DFT results

| Compound | Symmetry | Theory | Result |
|---|---|---|---|
| orthorhombic NH$_{4}$CaCl$_{3}$ | Pmc2$_{1}$, orthorhombic | r2SCAN | unit cell volume (18 atoms) 297.0 Å³ |
| Pb4SnS5 | R-3m | PBEsol | conventional cell volume (hexagonal axes, 30 atoms) 758.5 Å³; volume per atom 25.28 Å³ |
| hexagonal La$_{3}$CuGeSe$_{7}$ | P6$_{3}$, hexagonal | r2SCAN | cell volume V 623.3 Å³; number of formula units Z 2 |
| triclinic BaCa$_{7}$Nb$_{8}$O$_{24}$(O$_{2}$)$_{4}$ | P1, triclinic | r2SCAN | unit cell volume 694.1 Å³; number of formula units Z 1 |
| AgCo3CrSe5 | R3m | r2SCAN | unit cell volume (hexagonal axes) 639.0 Å³; number of atoms in the cell 30; volume per atom 21.30 Å³ |
| orthorhombic Hf$_{2}$MoTiN$_{2}$ | Amm2, orthorhombic | PBEsol | unit cell volume 161.5 Å³; number of atoms in the cell 12; volume per atom 13.46 Å³ |
| B1 NaF | - | PBEsol | conventional cell volume 101.2 Å³; number of atoms in the cell 8 |
| orthorhombic Zn$_{2}$SnGeN$_{4}$ | Pmn2$_{1}$, orthorhombic | r2SCAN | unit-cell volume 197.3 Å³; number of formula units Z 2; volume per atom 12.33 Å³ |
| monoclinic WHf$_{2}$MoS$_{5}$Se$_{3}$ | Pm, monoclinic | PBE+D3(BJ) | cell volume V 241.8 Å³; number of formula units Z 1 |
| tetragonal ScCo$_{4}$Sb$_{2}$ | P4$_{2}$/mnm, tetragonal | r2SCAN | unit-cell volume 219.2 Å³; number of formula units Z 2 |
| rocksalt YS | Fm-3m, cubic | PBE | unit-cell volume 169.0 Å³; number of formula units Z 4; volume per atom 21.12 Å³ |
| rhombohedral Ba$_{2}$AgAs | R3m, rhombohedral | PBEsol | cell volume (hexagonal axes) 455.8 Å³; number of atoms in the cell 12; volume per atom 37.98 Å³ |